Formula, Symmetry, Functional, Result
SrCu4Au8, "I4/mmm, #139", DFT-r2SCAN, unit cell volume (26 atoms) 442.3 Å³
HfSc3Co2, Fmm2, HSEsol, unit-cell volume (Z = 4) 427.9 Å³
ordered In0.5Sc0.5N, "P3m1, #156", DFT-r2SCAN, cell volume V (4 atoms) 59.68 Å³; volume per atom 14.92 Å³
PbZn3TeSe3, "Pm, #6", BEEF-vdW, unit cell volume 230.3 Å³; number of atoms in the cell 8; volume per atom 28.78 Å³
Ba3SrTa2O9, P-3m1, PW91, conventional cell volume 240.0 Å³; number of formula units Z 1; volume per atom 16.00 Å³
CsLa3Ir3Si10, "Cmcm, #63", DFT-r2SCAN, conventional cell volume 1373 Å³; number of atoms in the cell 68; volume per atom 20.19 Å³
CaMg2Ga2N4, "Cm, #8", PET-MAD-S 1.6 (machine-learned potential), cell volume 224.8 Å³; number of formula units Z 2; volume per atom 12.49 Å³
HgWO4, C2/c, r²SCAN+rVV10, conventional cell volume 319.9 Å³; number of formula units Z 4
SbInSeTe2, R3m, DFT (LDA), cell volume (hexagonal axes) 429.3 Å³; number of formula units Z 3; volume per atom 28.62 Å³
La2V2O9, C2/m, DFT-PBEsol, unit-cell volume (26 atoms) 339.5 Å³
Hg2S, "Pn-3m, #224", DFT-r2SCAN, cell volume V 222.5 Å³; number of formula units Z 2
Ba2GdCu2CoO7, "Pmmm, #47", r²SCAN+U, cell volume (Z = 1) 175.2 Å³; volume per atom 13.48 Å³